compound  space group  functional  remark  result
Gd3Ag3Si2Ge  P-62m  GGA-PBEsol  -  volume of the unit cell (Z = 1) 179.3 Å³
Pb2 S1 Se1  No. 123  GGA-PBEsol  -  volume of the unit cell 108.4 Å³; number of formula units Z 1
Fe2 La1 Si2  No. 139  r²SCAN  -  volume of the unit cell 171.5 Å³; number of formula units Z 2
Mo2 N1 P1  No. 187  GGA-PBEsol  -  volume of the unit cell 47.51 Å³; number of formula units Z 1
Bi2 Hf6 Zn1  No. 189  r²SCAN  doubtful  volume of the unit cell (Z = 1) 195.7 Å³
C3 Ge1 Si8  No. 6  PET-MAD-S 1.6 (machine-learned potential)  -  volume of the unit cell (Z = 1) 182.9 Å³
Ba2 Hf1 O10 Si2 Zr1  No. 2  HSE  -  volume of the unit cell (16 atoms) 228.8 Å³
I7 Nb3 Te1  No. 156  r2SCAN+rVV10  -  volume of the unit cell 354.0 Å³; number of atoms in the cell 11